First-principles data

Within PBEsol+DMFT, VCo in Pm-3m (uniaxial [111] strain of +3%, laterally clamped) is found to have an electronic heat capacity coefficient γ of 27.70 mJ/(mol K²).
MoCo4Pt in F-43m was studied in PBEsol+DMFT, where its electronic heat capacity coefficient γ equals 61.56 mJ/(mol K²).
Within PBEsol+DMFT, V<sub>2</sub>Ni<sub>3</sub>PtSi<sub>6</sub> in Fmm2 is found to have an electronic heat capacity coefficient γ of 26.83 mJ/(mol K²).
CoAuAgIn<sub>2</sub> in P3m1 was studied in PBEsol+DMFT, where its electronic heat capacity coefficient γ equals 20.660 mJ/(mol K²).